{"formula": "glassy BCH (atomic ratio B:C:H = 55:28:17, 2.052 g/cm3)", "xc": "r2SCAN+rVV10", "remark": "a learned potential made the glass; this method failed its lab check; its conductivities tend to be low", "κAF at 600 K [W/(m·K)]": 1.77}
{"formula": "glassy aluminum lanthanum oxynitride (Al0.54La0.46O1.39N0.073)", "xc": "r2SCAN+rVV10", "remark": "a learned potential made the glass; this method failed its lab check; its conductivities tend to be low", "κAF at 100 K [W/(m·K)]": 0.382, "κAF at 150 K [W/(m·K)]": 0.532, "κAF at 200 K [W/(m·K)]": 0.637, "κAF at 250 K [W/(m·K)]": 0.712, "κAF at 400 K [W/(m·K)]": 0.831, "κAF at 500 K [W/(m·K)]": 0.868}
{"formula": "glassy Al0.82Hf0.18Ox", "xc": "r2SCAN+rVV10", "remark": "a learned potential made the glass; this method failed its lab check; its conductivities tend to be low", "κAF at 100 K [W/(m·K)]": 0.438, "κAF at 150 K [W/(m·K)]": 0.704, "κAF at 200 K [W/(m·K)]": 0.917, "κAF at 250 K [W/(m·K)]": 1.08, "κAF at 400 K [W/(m·K)]": 1.35, "κAF at 500 K [W/(m·K)]": 1.44}
{"formula": "glassy silicon-tellurium-sulfur (25 at.% Si, 50 at.% Te and 25 at.% S)", "xc": "r2SCAN+rVV10", "remark": "a learned potential made the glass; this method failed its lab check; its conductivities tend to be low", "κAF at 100 K [W/(m·K)]": 0.107, "κAF at 150 K [W/(m·K)]": 0.112, "κAF at 200 K [W/(m·K)]": 0.115, "κAF at 250 K [W/(m·K)]": 0.117, "κAF at 400 K [W/(m·K)]": 0.119, "κAF at 500 K [W/(m·K)]": 0.120}
{"formula": "glassy Hf0.69Sr0.31Ox", "xc": "r2SCAN+rVV10", "remark": "a learned potential made the glass; this method failed its lab check; its conductivities tend to be low", "κAF at 600 K [W/(m·K)]": 0.793}
{"formula": "amorphous Si43N27H21C9 at 2.401 g/cm³", "xc": "r2SCAN+rVV10", "remark": "a learned potential made the glass; this method failed its lab check; its conductivities tend to be low", "κAF at 100 K [W/(m·K)]": 0.372, "κAF at 150 K [W/(m·K)]": 0.555, "κAF at 200 K [W/(m·K)]": 0.685, "κAF at 250 K [W/(m·K)]": 0.778, "κAF at 400 K [W/(m·K)]": 0.935, "κAF at 500 K [W/(m·K)]": 0.988}
{"formula": "glassy SiBCH (atomic ratio Si:B:C:H = 24:13:57:6, 2.002 g/cm3)", "xc": "r2SCAN+rVV10", "remark": "a learned potential made the glass; this method failed its lab check; its conductivities tend to be low", "κAF at 100 K [W/(m·K)]": 0.365, "κAF at 150 K [W/(m·K)]": 0.565, "κAF at 200 K [W/(m·K)]": 0.714, "κAF at 250 K [W/(m·K)]": 0.821, "κAF at 400 K [W/(m·K)]": 0.997, "κAF at 500 K [W/(m·K)]": 1.05}
{"formula": "glassy Mg0.36Al0.33Si0.31Ox", "xc": "r2SCAN+rVV10", "remark": "a learned potential made the glass; this method failed its lab check; its conductivities tend to be low", "κAF at 600 K [W/(m·K)]": 1.45}
{"formula": "amorphous Si84Al16 oxynitride with 59% N", "xc": "r2SCAN+rVV10", "remark": "a learned potential made the glass; this method failed its lab check; its conductivities tend to be low", "κAF at 100 K [W/(m·K)]": 0.478, "κAF at 150 K [W/(m·K)]": 0.764, "κAF at 200 K [W/(m·K)]": 0.983, "κAF at 250 K [W/(m·K)]": 1.15, "κAF at 400 K [W/(m·K)]": 1.44, "κAF at 500 K [W/(m·K)]": 1.54}
{"formula": "glassy SiBCH (atomic ratio Si:B:C:H = 15:10:43:32, 2.327 g/cm3)", "xc": "r2SCAN+rVV10", "remark": "a learned potential made the glass; this method failed its lab check; its conductivities tend to be low", "κAF at 600 K [W/(m·K)]": 1.27}
{"formula": "amorphous Ge18Sb6Se76", "xc": "r2SCAN+rVV10", "remark": "a learned potential made the glass; this method failed its lab check; its conductivities tend to be low", "κAF at 100 K [W/(m·K)]": 0.126, "κAF at 150 K [W/(m·K)]": 0.133, "κAF at 200 K [W/(m·K)]": 0.136, "κAF at 250 K [W/(m·K)]": 0.138, "κAF at 400 K [W/(m·K)]": 0.139, "κAF at 500 K [W/(m·K)]": 0.140}
{"formula": "glassy Hf0.53La0.19Y0.19Si0.09Ox", "xc": "r2SCAN+rVV10", "remark": "a learned potential made the glass; this method failed its lab check; its conductivities tend to be low", "κAF at 600 K [W/(m·K)]": 0.904}
{"formula": "a-Si57C8H35 (2.213 g/cm3)", "xc": "r2SCAN+rVV10", "remark": "a learned potential made the glass; the alloy has partly unmixed; this method failed its lab check; its conductivities tend to be low", "κAF at 100 K [W/(m·K)]": 0.368, "κAF at 150 K [W/(m·K)]": 0.472, "κAF at 200 K [W/(m·K)]": 0.532, "κAF at 250 K [W/(m·K)]": 0.568, "κAF at 400 K [W/(m·K)]": 0.618, "κAF at 500 K [W/(m·K)]": 0.632}
{"formula": "glassy silicon-nitrogen (89 at.% Si and 11 at.% N, 2.512 g/cm3)", "xc": "r2SCAN+rVV10", "remark": "a learned potential made the glass; this method failed its lab check; its conductivities tend to be low", "κAF at 100 K [W/(m·K)]": 0.455, "κAF at 150 K [W/(m·K)]": 0.610, "κAF at 200 K [W/(m·K)]": 0.700, "κAF at 250 K [W/(m·K)]": 0.755, "κAF at 400 K [W/(m·K)]": 0.827, "κAF at 500 K [W/(m·K)]": 0.846}
{"formula": "glassy Hf0.75Sr0.25Ox", "xc": "r2SCAN+rVV10", "remark": "a learned potential made the glass; this method failed its lab check; its conductivities tend to be low", "κAF at 100 K [W/(m·K)]": 0.396, "κAF at 150 K [W/(m·K)]": 0.529, "κAF at 200 K [W/(m·K)]": 0.627, "κAF at 250 K [W/(m·K)]": 0.698, "κAF at 400 K [W/(m·K)]": 0.809, "κAF at 500 K [W/(m·K)]": 0.843}
{"formula": "glassy HfSiGeOx (Hf:Si:Ge = 75:13:12)", "xc": "r2SCAN+rVV10", "remark": "a learned potential made the glass; this method failed its lab check; its conductivities tend to be low", "κAF at 600 K [W/(m·K)]": 0.836}
{"formula": "glassy Se0.66Si0.34", "xc": "r2SCAN+rVV10", "remark": "a learned potential made the glass; this method failed its lab check; its conductivities tend to be low", "κAF at 600 K [W/(m·K)]": 0.182}
{"formula": "glassy silicon aluminum oxynitride (Si0.72Al0.28O0.989N0.581)", "xc": "r2SCAN+rVV10", "remark": "a learned potential made the glass; this method failed its lab check; its conductivities tend to be low", "κAF at 100 K [W/(m·K)]": 0.465, "κAF at 150 K [W/(m·K)]": 0.714, "κAF at 200 K [W/(m·K)]": 0.899, "κAF at 250 K [W/(m·K)]": 1.04, "κAF at 400 K [W/(m·K)]": 1.28, "κAF at 500 K [W/(m·K)]": 1.36}
{"formula": "glassy Si0.5K0.29P0.21Ox", "xc": "r2SCAN+rVV10", "remark": "a learned potential made the glass; this method failed its lab check; its conductivities tend to be low", "κAF at 600 K [W/(m·K)]": 0.670}
{"formula": "glassy Ge0.38Se0.33Ga0.29", "xc": "r2SCAN+rVV10", "remark": "a learned potential made the glass; this method failed its lab check; its conductivities tend to be low", "κAF at 100 K [W/(m·K)]": 0.252, "κAF at 150 K [W/(m·K)]": 0.279, "κAF at 200 K [W/(m·K)]": 0.291, "κAF at 250 K [W/(m·K)]": 0.297, "κAF at 400 K [W/(m·K)]": 0.305, "κAF at 500 K [W/(m·K)]": 0.306}
{"formula": "amorphous Si81H7N7C5 at 2.258 g/cm³", "xc": "r2SCAN+rVV10", "remark": "a learned potential made the glass; this method failed its lab check; its conductivities tend to be low", "κAF at 100 K [W/(m·K)]": 0.403, "κAF at 150 K [W/(m·K)]": 0.533, "κAF at 200 K [W/(m·K)]": 0.609, "κAF at 250 K [W/(m·K)]": 0.654, "κAF at 400 K [W/(m·K)]": 0.713, "κAF at 500 K [W/(m·K)]": 0.729}
{"formula": "amorphous Sb32As21Te47", "xc": "r2SCAN+rVV10", "remark": "a learned potential made the glass; this method failed its lab check; its conductivities tend to be low", "κAF at 600 K [W/(m·K)]": 0.159}
{"formula": "glassy Te0.59Ga0.3Si0.11", "xc": "r2SCAN+rVV10", "remark": "a learned potential made the glass; this method failed its lab check; its conductivities tend to be low", "κAF at 100 K [W/(m·K)]": 0.131, "κAF at 150 K [W/(m·K)]": 0.138, "κAF at 200 K [W/(m·K)]": 0.140, "κAF at 250 K [W/(m·K)]": 0.141, "κAF at 400 K [W/(m·K)]": 0.143, "κAF at 500 K [W/(m·K)]": 0.143}
{"formula": "glassy Te0.5S0.33Ga0.17", "xc": "r2SCAN+rVV10", "remark": "a learned potential made the glass; the alloy has partly unmixed; this method failed its lab check; its conductivities tend to be low", "κAF at 600 K [W/(m·K)]": 0.153}